Simulation summary

According to DFT-PBEsol, SnRbSb [#160] (remark: doubtful: the gap is so narrow that the bands may be inverted) has a hole mass (harmonic mean over directions) of 0.211 m_e.